NbRuWTe6 [P-1]; r2SCAN+rVV10; energy of formation -0.34 eV per atom
V6Mn5Ga [Immm]; r2SCAN; energy of formation -0.20 eV per atom
BaCdSnO4 [Pmc21]; r2SCAN; energy of formation -1.98 eV per atom
MgScIrGe [F-43m]; PBEsol; energy of formation -0.55 eV per atom
hydroxyl topaz (Al2SiO4(OH)2) [Pnma]; optB86b-vdW; energy of formation -2.54 eV per atom
NiSi2P3 [Imm2]; AM05 (remark: doubtful: it includes the strain energy of another functional's geometry); energy of formation -0.30 eV per atom
potassium tetracyanocadmate [Fd-3m]; revTPSS; energy of formation -0.08 eV per atom
InRhO2(OH)2 [Pm]; r2SCAN+rVV10; energy of formation -1.31 eV per atom